Computed values

Pd4Ni (I4/mmm, no. 139)
functional: r²SCAN-L
net magnetic moment μ: 0.43 Bohr magnetons per atom

beta-Si3N4 (P63/m), Mg on Si's site next to interstitial O
functional: r2SCAN meta-GGA
remark: Mg_Si–O_i can rearrange into a lower defect
metastable transition level ε(2-/3-) measured from the VBM: 3.07 eV

CaGa2Al2 (I4/mmm, no. 139)
functional: r2SCAN meta-GGA
ω_max: 300 cm^-1
⟨ωph⟩: 183 cm^-1
Debye temperature from the first moment of the phonon density of states: 351 K
largest gap in the vibrational density of states (VDOS): 0 cm^-1
zero-point vibrational energy (ZPVE): 34.1 meV/atom
specific heat capacity at constant volume cV (T = 298 K): 0.496 kJ/(kg K)

AgRhF6 (Fm-3m, no. 225)
functional: r2SCAN meta-GGA
ρ_calc: 3.68 g/cm^3

Fr5OsO6 (C2/m)
functional: r²SCAN shifted to the HSE06 gap
n(0): 2.39
high-frequency dielectric constant ε∞: 5.71
refractive index at a wavelength of 589 nm: 1.98
birefringence Δn at long wavelengths: 0.196
birefringence at 589 nm: 0.313
direct absorption edge (α = 1 μm⁻¹): 1.33 eV

TiMo2AlC2 (P63/mmc, no. 194)
functional: r2SCAN meta-GGA
dNN(Mo–C): 2.11 angstrom
dNN(Ti–C): 2.15 angstrom
dNN(Mo–Al): 2.78 angstrom

tetragonal Nb3B2(110) contact on tetragonal InGaSb2(100) [zincblende (110)]
functional: r²SCAN+rVV10 with HSE06 band edges
remark: this method failed a lab check: a barrier's change between two metals on one substrate
Schottky barrier Φn: -0.19 eV
Schottky barrier Φp: 0.30 eV

cubic double perovskite Sr2CrTaO6
functional: r²SCAN+U
asymptotic Curie temperature: -150 K